1. YZn4Ga2 (Cmmm): r2SCAN mean Bader basin volume V_Bader of Y 16.6 Å^3, mean Bader basin volume V_Bader of Zn 15.5 Å^3, mean Bader basin volume V_Bader of Ga 19.8 Å^3
2. MoGd2O6 (C2/c, no. 15): r2SCAN mean Bader basin volume V_Bader of Gd 14.2 Å^3, mean Bader basin volume V_Bader of Mo 9.4 Å^3, mean Bader basin volume V_Bader of O 13.5 Å^3
3. Sc2VInC (P4/mmm): r2SCAN mean Bader basin volume V_Bader of Sc 11.2 Å^3, mean Bader basin volume V_Bader of V 14.5 Å^3, mean Bader basin volume V_Bader of In 32.6 Å^3, mean Bader basin volume V_Bader of C 15.9 Å^3
4. GaMgLa4 (Pm, no. 6): r2SCAN mean Bader basin volume V_Bader of La 30.8 Å^3, mean Bader basin volume V_Bader of Mg 28.3 Å^3, mean Bader basin volume V_Bader of Ga 30.4 Å^3
5. AgCsP2O6 (P2_1/c, no. 14): r2SCAN mean Bader basin volume V_Bader of Cs 35.0 Å^3, mean Bader basin volume V_Bader of Ag 22.0 Å^3, mean Bader basin volume V_Bader of P 3.0 Å^3, mean Bader basin volume V_Bader of O 16.5 Å^3
6. GaCuI2Br2 (P1, no. 1): r2SCAN+rVV10 mean Bader basin volume V_Bader of Cu 16.2 Å^3, mean Bader basin volume V_Bader of Ga 14.2 Å^3, mean Bader basin volume V_Bader of I 43.7 Å^3, mean Bader basin volume V_Bader of Br 36.5 Å^3
7. LiCe3S6 (Cmc21): r2SCAN mean Bader basin volume V_Bader of Li 3.9 Å^3, mean Bader basin volume V_Bader of Ce 19.0 Å^3, mean Bader basin volume V_Bader of S 29.6 Å^3
8. Cu5Te2S2 (C2/m): r2SCAN mean Bader basin volume V_Bader of Cu 14.3 Å^3, mean Bader basin volume V_Bader of Te 30.9 Å^3, mean Bader basin volume V_Bader of S 21.2 Å^3